Compound; Space group; Theory; Result
ordered K₀.₅Na₀.₅NbO₃; Pmc2₁; DFT (r2SCAN); "unit cell volume 254.4 Å³; number of atoms in the cell 20"
Cd₃RhK; Cmmm; DFT (r2SCAN); "conventional cell volume 529.2 Å³; number of formula units Z 4; volume per atom 26.46 Å³"
MnCuLiCl₄; Imma; r2SCAN+U+rVV10; "volume of the unit cell 547.1 Å³; number of atoms in the cell 28"
RbTeO₃; R3m; DFT (r2SCAN); "unit-cell volume (hexagonal axes) 441.3 Å³; number of formula units Z 6"